## Zr6H7 (R3m)
LDA results
mass density: 5.96 g/cm^3
electronic DOS g(EF): 0.96 per eV per atom

## Zr4P3Te2 (R-3m, no. 166)
PBEsol results
mass density: 6.13 g/cm^3
electronic DOS g(EF): 0.42 per eV per atom

## LiLuRhPt (F-43m)
r²SCAN results
mass density: 12.30 g/cm^3
energy relative to competing phases: 50 meV/atom
cohesive energy (E_coh): 5.06 eV/atom
electronic DOS g(EF): 0.29 per eV per atom

## copper monoxide (CuO) (P4/mbm, no. 127)
r²SCAN results
mass density: 6.51 g/cm^3
electronic DOS g(EF): 0.054 per eV per atom
expt.: CuO (tenorite, C2/c): density = 6.4 g/cm³